Computed values

| formula | symmetry | case | theory | remark | result | expt. |
|---|---|---|---|---|---|---|
| Au4Al with 8 of 16 Au atoms replaced by Pt and 1 of 4 Al atoms by Ga | - | - | DFT (r2SCAN) | it fails the test of stability | reaction volume change ΔV/V0 (elements → compound) -2.12 %; enthalpy of formation -0.358 eV/atom; E(compound) − E(competing phases) 0.13 eV/atom | - |
| Fe5Nb | F-43m, no. 216 | - | DFT (r2SCAN) | - | energy above the convex hull 0.0 meV/atom; cohesive energy 4.98 eV per atom; D(EF) 0.60 per eV per atom; unrenormalised electronic heat capacity coefficient 8.52 mJ/(mol K²); volumetric mass density 7.99 g/cm3 | - |
| AlV2C MAX phase | P63/mmc, no. 194 | - | r2SCAN+DMFT at 600 K with a fixed double counting | - | share of the density of states projected onto magnetic ions at the poorer gap edge in dynamical mean-field theory (0 if there is no gap or a wide band sets it) 0.00 %; electronic heat capacity coefficient by DMFT 6.96 mJ/(mol K²) | Sommerfeld coefficient 9.08 mJ/(mol K²) (MAX phase, low-temperature heat capacity) |
| YAsS3 | Ama2, no. 40 | - | r2SCAN+rVV10 | - | isochoric heat capacity CV at T = 50 K 36.0 J/(mol K); isochoric heat capacity CV at T = 100 K 70.5 J/(mol K); isochoric heat capacity CV at T = 200 K 103.0 J/(mol K); isochoric heat capacity CV at T = 298 K 113.5 J/(mol K); isochoric heat capacity CV at T = 600 K 122.0 J/(mol K); isochoric heat capacity CV at T = 1000 K 123.5 J/(mol K) | - |
| CoIr9Ru2 | P4/mmm, no. 123 | biaxial ε∥ = -0.5%, (100) plane | PBEsol+DMFT | - | γ 27.54 mJ/(mol K²) | - |
| ScAuGa2 | P4/mmm | - | DFT (r2SCAN) | - | energy above the convex hull 52 meV/atom; cohesive energy 3.85 eV per atom; D(EF) 0.37 per eV per atom; unrenormalised electronic heat capacity coefficient 3.48 mJ/(mol K²); volumetric mass density 9.14 g/cm3; ΔEf with SOC -0.583 eV per atom | - |
| BiGaIn14 | P4/mmm, no. 123 | - | DFT (r2SCAN) | - | cohesive energy 2.39 eV per atom; D(EF) 0.43 per eV per atom; unrenormalised electronic heat capacity coefficient 16.2 mJ/(mol K²); volumetric mass density 7.43 g/cm3; ΔEf with SOC 0.032 eV per atom | - |
| In2FeSe4 | I-42m, no. 121 | - | r2SCAN+rVV10 | - | entropy of lattice vibrations at 50 K 46.2 J/(mol K); entropy of lattice vibrations at 100 K 111.3 J/(mol K); entropy of lattice vibrations at 200 K 210.0 J/(mol K); entropy of lattice vibrations at 298 K 275.1 J/(mol K); entropy of lattice vibrations at 600 K 394.1 J/(mol K); entropy of lattice vibrations at 1000 K 482.3 J/(mol K) | - |